compound & space group & method & result \\
\hline
tetragonal RuIr$_{5}$Ga$_{4}$ & P4/mmm, #123 & r²SCAN & field gradient Vzz (Ru) -5.52 ×10²¹ V/m²; field gradient's asymmetry (Ru) 0.00; quadrupole coupling size (Ru) 61.4 MHz; highest NQR line (Ru) 18.4 MHz \\
tetragonal Mg$_{9}$GaSn$_{2}$ & P4/mmm, #123 & r²SCAN & field gradient Vzz (Ga) -1.19 ×10²¹ V/m²; field gradient's asymmetry (Ga) 0.00; quadrupole coupling size (Ga) 4.93 MHz; highest NQR line (Ga) 2.46 MHz \\
tetragonal YPd$_{2}$GeSi & I4mm, #107 & r²SCAN & field gradient Vzz (Ge) 2.57 ×10²¹ V/m²; field gradient's asymmetry (Ge) 0.00; quadrupole coupling size (Ge) 12.2 MHz; highest NQR line (Ge) 2.03 MHz; field gradient Vzz (Si) 1.57 ×10²¹ V/m²; field gradient's asymmetry (Si) 0.00 \\
triclinic Ca$_{4}$IrIn & P-1, #2 & r²SCAN & field gradient Vzz (In) -7.10 ×10²¹ V/m²; field gradient's asymmetry (In) 0.57; quadrupole coupling size (In) 133 MHz; highest NQR line (In) 21.5 MHz \\
triclinic RbSb$_{2}$S$_{4}$ & P-1, #2 & r2SCAN+rVV10 & field gradient Vzz (Rb) -2.21 ×10²¹ V/m²; field gradient's asymmetry (Rb) 0.54; quadrupole coupling size (Rb) 7.14 MHz; highest NQR line (Rb) 3.74 MHz \\
orthorhombic Pt$_{2}$HfSi & Cmcm, #63 & r²SCAN & field gradient Vzz (Si) -0.25 ×10²¹ V/m² \\
monoclinic Sr$_{3}$Zn$_{2}$In$_{2}$ & C2/m, #12 & r²SCAN & field gradient Vzz (Zn) 6.42 ×10²¹ V/m²; field gradient's asymmetry (Zn) 0.52; quadrupole coupling size (Zn) 18.9 MHz; highest NQR line (Zn) 5.42 MHz; field gradient Vzz (In) -12.2 ×10²¹ V/m²; field gradient's asymmetry (In) 0.84 \\
orthorhombic AgCr$_{3}$O$_{9}$ & C222$_{1}$, #20 & r2SCAN+U & field gradient Vzz (Ag) 4.20 ×10²¹ V/m²; field gradient's asymmetry (Ag) 0.24 \\
hexagonal Y$_{3}$Al$_{4}$Si$_{2}$ & P-62m, #189 & r²SCAN & field gradient Vzz (Y) 3.63 ×10²¹ V/m²; field gradient's asymmetry (Y) 0.27; field gradient Vzz (Si) -2.97 ×10²¹ V/m²; field gradient's asymmetry (Si) 0.00 \\
monoclinic GdHfF$_{7}$ & P2$_{1}$, #4 & r²SCAN & field gradient Vzz (Gd) 8.27 ×10²¹ V/m²; field gradient's asymmetry (Gd) 0.78; quadrupole coupling size (Gd) 254 MHz; highest NQR line (Gd) 139 MHz; field gradient Vzz (Hf) 4.37 ×10²¹ V/m²; field gradient's asymmetry (Hf) 0.84 \\
triclinic Al(NO$_{3}$)(SeO$_{4}$)·7H$_{2}$O & P-1, #2 & r2SCAN+rVV10 & field gradient Vzz (N) -0.42 ×10²¹ V/m²; field gradient's asymmetry (N) 0.26; quadrupole coupling size (N) 0.207 MHz; highest NQR line (N) 0.168 MHz; field gradient Vzz (Al) 0.37 ×10²¹ V/m²; field gradient's asymmetry (Al) 0.78 \\
rhombohedral Y$_{3}$Ag$_{2}$Al$_{7}$ & R-3m, #166 & r²SCAN & field gradient Vzz (Ag) -2.85 ×10²¹ V/m²; field gradient's asymmetry (Ag) 0.00 \\
YNb2Fe2 & I4/mmm & r²SCAN & field gradient Vzz (Y) 3.28 ×10²¹ V/m²; field gradient's asymmetry (Y) 0.00; field gradient Vzz (Nb) 8.68 ×10²¹ V/m²; field gradient's asymmetry (Nb) 0.00; quadrupole coupling size (Nb) 67.2 MHz; highest NQR line (Nb) 11.2 MHz \\
tetragonal ordered Ba$_{0.2}$Ca$_{0.8}$Ag & P4/mmm, #123 & r²SCAN & field gradient Vzz (Ba) -10.3 ×10²¹ V/m²; field gradient's asymmetry (Ba) 0.00; quadrupole coupling size (Ba) 58.9 MHz; highest NQR line (Ba) 29.5 MHz \\
monoclinic Na$_{2}$ScCrS$_{4}$ & P2/m, #10 & r²SCAN & field gradient Vzz (Sc) 0.68 ×10²¹ V/m²; field gradient's asymmetry (Sc) 0.86; quadrupole coupling size (Sc) 3.63 MHz; highest NQR line (Sc) 0.716 MHz; field gradient Vzz (Cr) 0.75 ×10²¹ V/m²; field gradient's asymmetry (Cr) 0.41 \\
PbTi2O6 & C2/m & r²SCAN & field gradient Vzz (Pb) 29.2 ×10²¹ V/m²; field gradient's asymmetry (Pb) 0.45; field gradient Vzz (Ti) -3.75 ×10²¹ V/m²; field gradient's asymmetry (Ti) 0.86; quadrupole coupling size (Ti) 22.4 MHz; highest NQR line (Ti) 4.42 MHz \\